First-principles data

| compound | symmetry | theory | result |
|---|---|---|---|
| BaCrTeO6 | C2, no. 5 | HSE06, on the structure from r2SCAN | high-frequency dielectric constant 3.71 |
| ZnRuTaO6 (zinc ruthenium tantalum oxide) | P42nm, no. 102 | HSE06 | high-frequency dielectric constant 6.63; refractive index 2.57; n_max − n_min 0.086; sub-gap reflectivity R 0.194; αel 15.5 Å³ per formula unit |
| LaMgB5O10 | P21/c, no. 14 | r²SCAN | high-frequency dielectric constant 3.08; ionic dielectric constant 5.79; refractive index 1.75; n_max − n_min 0.032; sub-gap reflectivity R 0.075; αel 15.5 Å³ per formula unit |
| YBO2Te | Cmc21, no. 36 | HSE06 | high-frequency dielectric constant 4.43; refractive index 2.10; n_max − n_min 0.490; sub-gap reflectivity R 0.127; αel 13.5 Å³ per formula unit |
| LaSnF7 (lanthanum tin fluoride) | P21, no. 4 | r²SCAN | high-frequency dielectric constant 2.16; ionic dielectric constant 4.36; refractive index 1.47; n_max − n_min 0.011; sub-gap reflectivity R 0.036; αel 10.1 Å³ per formula unit |
| MnSiS4 | C2/m, no. 12 | r2SCAN+rVV10 and HSE06 | high-frequency dielectric constant 9.49; ionic dielectric constant 5.62; refractive index 3.08; n_max − n_min 1.228; sub-gap reflectivity R 0.260; αel 19.4 Å³ per formula unit |